Simulation summary

* MoRh3Zn2 (1 1 0) surface [P4/mmm], 4.0 Å film: PBEsol+DMFT electronic heat capacity coefficient γ 15.006 mJ/(mol K²)
* CoNi8 [I4/mmm]: PBEsol+DMFT electronic heat capacity coefficient γ 215.55 mJ/(mol K²)
* WCo5 [Pm]: PBEsol+DMFT electronic heat capacity coefficient γ 49.950 mJ/(mol K²)
* Co2NiCu [P3m1]: PBEsol+DMFT electronic heat capacity coefficient γ 44.64 mJ/(mol K²)